Calculated properties

Au2 Ni1 Zn2 (C2/m) by DFT-r2SCAN -> mean Bader basin volume (Ni) 12.2 Å³, mean Bader basin volume (Au) 18.9 Å³, mean Bader basin volume (Zn) 11.4 Å³
F11 Sr1 Te2 (Ibam) by DFT-r2SCAN -> mean Bader basin volume (Sr) 16.8 Å³, mean Bader basin volume (Te) 12.4 Å³, mean Bader basin volume (F) 16.0 Å³
As4 La2 Pd3 Ti1 (P-4m2) by DFT-r2SCAN -> mean Bader basin volume (La) 22.2 Å³, mean Bader basin volume (Ti) 12.7 Å³, mean Bader basin volume (Pd) 19.5 Å³, mean Bader basin volume (As) 21.3 Å³
Mo2 O8 Sc1 Tl1 (P-3m1) by DFT-r2SCAN -> mean Bader basin volume (Tl) 28.8 Å³, mean Bader basin volume (Sc) 8.4 Å³, mean Bader basin volume (Mo) 11.5 Å³, mean Bader basin volume (O) 18.4 Å³
As2 Co2 O7 (Cm) by r²SCAN+U -> mean Bader basin volume (Co) 10.0 Å³, mean Bader basin volume (As) 7.2 Å³, mean Bader basin volume (O) 13.7 Å³
Cu1 Fe2 Pd5 (I4/mmm) by DFT-r2SCAN -> mean Bader basin volume (Fe) 10.8 Å³, mean Bader basin volume (Pd) 15.7 Å³, mean Bader basin volume (Cu) 11.8 Å³
Ca2 Y1 Zn9 (R-3m) by DFT-r2SCAN -> mean Bader basin volume (Ca) 13.9 Å³, mean Bader basin volume (Y) 17.4 Å³, mean Bader basin volume (Zn) 18.9 Å³
C2 In1 Sb1 Sc4 (P-6m2) by DFT-r2SCAN -> mean Bader basin volume (Sc) 10.9 Å³, mean Bader basin volume (In) 34.1 Å³, mean Bader basin volume (C) 18.3 Å³, mean Bader basin volume (Sb) 31.8 Å³
Ga4 Mg1 (I4/mmm) by DFT-r2SCAN -> mean Bader basin volume (Mg) 9.6 Å³, mean Bader basin volume (Ga) 21.5 Å³
C₁₅H₁₃ClN₄O (P-1) by r²SCAN+rVV10 -> mean Bader basin volume (C) 9.9 Å³, mean Bader basin volume (H) 6.2 Å³, mean Bader basin volume (O) 17.6 Å³, mean Bader basin volume (N) 13.1 Å³, mean Bader basin volume (Cl) 29.9 Å³
Cr2Ru3Ir3 (Pm) by DFT-r2SCAN -> mean Bader basin volume (Cr) 9.1 Å³, mean Bader basin volume (Ru) 13.9 Å³, mean Bader basin volume (Ir) 16.2 Å³
Cs3 Nd1 Pm2 S6 (C2/m) by r²SCAN+rVV10 -> mean Bader basin volume (Cs) 36.3 Å³, mean Bader basin volume (Nd) 19.4 Å³, mean Bader basin volume (Pm) 18.8 Å³, mean Bader basin volume (S) 33.5 Å³
Cu5 Y6 (Immm) by DFT-r2SCAN -> mean Bader basin volume (Y) 18.4 Å³, mean Bader basin volume (Cu) 27.1 Å³
ordered Ba₀.₇₅Sr₀.₂₅Cu (P3m1) by r²SCAN+rVV10 -> mean Bader basin volume (Ba) 43.9 Å³, mean Bader basin volume (Sr) 38.5 Å³, mean Bader basin volume (Cu) 24.8 Å³
Cu1 Si1 Zr4 (P4/mcc) by DFT-r2SCAN -> mean Bader basin volume (Zr) 18.7 Å³, mean Bader basin volume (Cu) 19.4 Å³, mean Bader basin volume (Si) 21.4 Å³
Bi25 Fe1 O39 (P1) by r²SCAN+U -> mean Bader basin volume (Bi) 20.2 Å³, mean Bader basin volume (Fe) 9.3 Å³, mean Bader basin volume (O) 14.4 Å³
Mo5 Nb1 (Cmmm) by DFT-r2SCAN -> mean Bader basin volume (Nb) 14.3 Å³, mean Bader basin volume (Mo) 16.3 Å³
Cd1 Ni1 Th1 (Cmcm) by DFT-r2SCAN -> mean Bader basin volume (Th) 23.5 Å³, mean Bader basin volume (Ni) 17.1 Å³, mean Bader basin volume (Cd) 24.7 Å³
Bi1 O4 V1 (C2/c) by DFT-r2SCAN -> mean Bader basin volume (Bi) 18.5 Å³, mean Bader basin volume (V) 7.6 Å³, mean Bader basin volume (O) 16.2 Å³
Ti3Ir2Cu (Cmmm) by DFT-r2SCAN -> mean Bader basin volume (Ti) 9.4 Å³, mean Bader basin volume (Ir) 21.9 Å³, mean Bader basin volume (Cu) 15.6 Å³
pyrochlore Lu₂Mn₂O₇ by r²SCAN+U -> mean Bader basin volume (Lu) 11.4 Å³, mean Bader basin volume (Mn) 6.8 Å³, mean Bader basin volume (O) 11.7 Å³
Tl3CaNi2F9 (P-3m1) by r²SCAN+U -> mean Bader basin volume (Tl) 25.3 Å³, mean Bader basin volume (Ca) 11.1 Å³, mean Bader basin volume (Ni) 8.7 Å³, mean Bader basin volume (F) 13.1 Å³
Cl12 La7 Rh1 (R-3) by r²SCAN+rVV10 -> mean Bader basin volume (La) 23.8 Å³, mean Bader basin volume (Rh) 35.6 Å³, mean Bader basin volume (Cl) 35.6 Å³
Ir1 Pd4 Ti5 (P4/mmm) by DFT-r2SCAN -> mean Bader basin volume (Ti) 10.4 Å³, mean Bader basin volume (Ir) 20.7 Å³, mean Bader basin volume (Pd) 20.2 Å³
Ag4 Br5 Cl2 (P-1) by r²SCAN+rVV10 -> mean Bader basin volume (Ag) 19.0 Å³, mean Bader basin volume (Br) 34.6 Å³, mean Bader basin volume (Cl) 22.6 Å³
CuZn2GeSe4 (I-42m) by DFT-r2SCAN -> mean Bader basin volume (Cu) 15.3 Å³, mean Bader basin volume (Zn) 14.9 Å³, mean Bader basin volume (Ge) 20.1 Å³, mean Bader basin volume (Se) 30.2 Å³
F1 O3 Ra2 Sc1 (I4mm) by DFT-r2SCAN -> mean Bader basin volume (Ra) 27.6 Å³, mean Bader basin volume (Sc) 8.5 Å³, mean Bader basin volume (O) 15.0 Å³, mean Bader basin volume (F) 15.1 Å³
Ba3 Fe2 O9 Rh1 (P-3m1) by r²SCAN+U -> mean Bader basin volume (Ba) 20.7 Å³, mean Bader basin volume (Fe) 7.7 Å³, mean Bader basin volume (Rh) 9.6 Å³, mean Bader basin volume (O) 12.1 Å³
In1 Li1 Se1 Te1 (I2₁2₁2₁) by r²SCAN+rVV10 -> mean Bader basin volume (Li) 3.9 Å³, mean Bader basin volume (In) 22.7 Å³, mean Bader basin volume (Te) 48.5 Å³, mean Bader basin volume (Se) 41.2 Å³
CdGaPS (R3m) by DFT-r2SCAN -> mean Bader basin volume (Cd) 20.4 Å³, mean Bader basin volume (Ga) 14.9 Å³, mean Bader basin volume (P) 27.8 Å³, mean Bader basin volume (S) 26.9 Å³
Li4MgBr6 (Cc) by r²SCAN+rVV10 -> mean Bader basin volume (Li) 4.0 Å³, mean Bader basin volume (Mg) 6.4 Å³, mean Bader basin volume (Br) 44.1 Å³
Al11 Cu1 La1 (C2/m) by DFT-r2SCAN -> mean Bader basin volume (La) 22.4 Å³, mean Bader basin volume (Cu) 19.5 Å³, mean Bader basin volume (Al) 16.6 Å³